[GGA-PBEsol] tetrataenite (NiFe): unit-cell volume = 21.52 Å³, number of formula units Z = 1, volume per atom = 10.76 Å³
[GGA-PBEsol] USn3 [Pm-3m] (remark: not the ground state): unit cell volume (4 atoms) = 93.73 Å³
[revPBE+D3] CaC2-type BaC2: unit cell volume (6 atoms) = 137.8 Å³, volume per atom = 22.96 Å³
[MACE-MPA-0 (machine-learned potential)] Y2ReO5 [#85]: conventional cell volume = 420.2 Å³, number of formula units Z = 4
[r2SCAN meta-GGA] CsTaNiS3 [P21/m]: unit cell volume = 271.6 Å³, number of formula units Z = 2
[HSE06 hybrid DFT] Rb5HBr3F [#8]: volume of the unit cell (Z = 2) = 716.1 Å³
[r2SCAN meta-GGA] Sr4Ca11AgO16 [#139]: volume of the conventional unit cell (64 atoms) = 938.2 Å³
[PET-MAD-S 1.6 (machine-learned potential)] SrSe [#160]: unit-cell volume (hexagonal axes) = 372.5 Å³, number of atoms in the cell = 12
[HSE06 hybrid DFT] BeAl6O10 [#14]: cell volume = 1172 Å³, number of formula units Z = 8
[r2SCAN meta-GGA] Ca2Rh3IrSn4 [#115]: volume of the unit cell = 213.0 Å³, number of atoms in the cell = 10
[r2SCAN meta-GGA] TaWAs2 [P-6m2]: cell volume = 67.04 Å³, number of formula units Z = 1, volume per atom = 16.76 Å³
[GGA-PBEsol] V5W4S [#38]: cell volume (Z = 2) = 280.2 Å³
[r2SCAN meta-GGA] Pb4GeS2Se3 [#166]: conventional cell volume (hexagonal axes, 30 atoms) = 805.3 Å³, volume per atom = 26.84 Å³
[optPBE-vdW] Bi2STeBr2 [#156]: unit cell volume = 204.7 Å³, number of formula units Z = 1
[r2SCAN meta-GGA] Y2Ta2O5N2 [#98]: unit cell volume (Z = 4) = 557.0 Å³
[GGA-PBEsol] hexagonal WSi2 [P6222]: unit cell volume (Z = 3) = 119.6 Å³